First-principles data

Within HSE06+D3(BJ), TiVTaS6 (P3m1, trigonal) is found to have a cell volume V (Z = 1) of 157.1 Å³ and a volume per atom of 17.46 Å³.

Be2SnGeBi4 (I-4) was studied in r²SCAN, where its unit cell volume equals 472.1 Å³ and its number of atoms in the cell equals 16.

Within LDA, Rh2P (Fm-3m) is found to have a cell volume V (Z = 4) of 163.2 Å³.

Rh3Co2Al5 (P2/m, monoclinic) was studied in r²SCAN, where its unit cell volume (Z = 1) equals 124.6 Å³ and its volume per atom equals 12.46 Å³.

La12Ag2AuZn6Al3 (C2/m, monoclinic) was studied in PBEsol, where its conventional cell volume equals 1237 Å³ and its number of formula units Z equals 2.

Within r2SCAN+D4, ScZr4Cl5 (P-1, triclinic) is found to have a unit-cell volume (Z = 2) of 458.6 Å³.

Within PBE, sudburyite (PdSb) is found to have a unit cell volume (4 atoms) of 84.51 Å³.

MgVBr4 (P2/m) was studied in r2SCAN+U+rVV10, where its unit-cell volume (6 atoms) equals 156.2 Å³ and its volume per atom equals 26.04 Å³.

Within r²SCAN, MnFe4Ir15 (P4/mmm) is found to have a conventional cell volume of 276.2 Å³, a number of atoms in the cell of 20 and a volume per atom of 13.81 Å³.

SrZnSi (Pnma) was studied in r²SCAN, where its conventional cell volume equals 265.4 Å³ and its number of formula units Z equals 4.

Within PBEsol, CaTaO3 (I4/mcm, tetragonal) is found to have a unit cell volume (Z = 4) of 245.7 Å³ and a volume per atom of 12.28 Å³.

Within LDA, Pb2STe (R-3m, rhombohedral) is found to have a volume of the conventional unit cell (hexagonal axes, 12 atoms) of 336.8 Å³.